formula; space group; method; reflectance (450 nm) [%]; reflectance (550 nm) [%]; reflectance (633 nm) [%]; reflectance (650 nm) [%]
ScZrZn₂; P4/mmm; r2SCAN meta-GGA; 51; 53; 53; 53
Sr₂Au₂Al; Fdd2; r2SCAN meta-GGA; 65; 65; 67; 67
YCr₂C₂; Fddd; r2SCAN meta-GGA; 37; 48; 47; 48
La₂PtSi₃; P6/mmm; r2SCAN meta-GGA; 46; 47; 51; 51
Ag6ZnSn; P-1; r2SCAN meta-GGA; 70; 74; 77; 78
Ag₄GaAl₇; P-3m1; r2SCAN meta-GGA; 76; 78; 82; 82
Y₂AgGa; Fm-3m; r2SCAN meta-GGA; 48; 45; 53; 54
LaRuIrP₂; P4/nmm; r2SCAN meta-GGA; 44; 42; 42; 43